## YF3 [Pm-3m]
PET-MAD-S 1.6 (machine-learned potential) results
cell volume V: 82.15 Å³
number of atoms in the cell: 4
volume per atom: 20.54 Å³

## YScInN₃ [P3m1, No. 156]
GGA-PBEsol results
unit cell volume: 75.59 Å³
number of atoms in the cell: 6
volume per atom: 12.60 Å³

## Sr2CaAg3Bi4 [P-4m2]
r²SCAN+rVV10 results
cell volume V (Z = 1): 296.3 Å³

## InAlN₂ [P3m1, No. 156]
GGA-PBEsol results
cell volume: 206.6 Å³
number of formula units Z: 4

## RbCl₂F [P4/mmm, No. 123]
LDA results
volume of the conventional unit cell (4 atoms): 97.29 Å³

## Ag₅Hg₄P₈Cl₅ [C2/m, No. 12]
r²SCAN+rVV10 results
cell volume V (Z = 2): 959.6 Å³

## Cs2RbAgF6 [Fm-3m]
r²SCAN results
cell volume V (Z = 4): 827.6 Å³

## Ni₄Cu₂Zn₃ [C2/m, No. 12]
r²SCAN results
unit cell volume (18 atoms): 205.9 Å³

## BaLa₂ZnO₅ [I4/mcm, No. 140]
GGA-PBE results
conventional cell volume: 563.4 Å³
number of formula units Z: 4
volume per atom: 15.65 Å³

## CaLi₂SiSTe₃ [Cm, No. 8]
AM05 results
conventional cell volume (Z = 2): 413.8 Å³

## Cd4P2I3 [Pbca]
HSE06+D3 results
unit-cell volume (72 atoms): 2003 Å³

## YAu₃O₃ [C2/m, No. 12]
r²SCAN results
conventional cell volume: 425.3 Å³
number of atoms in the cell: 28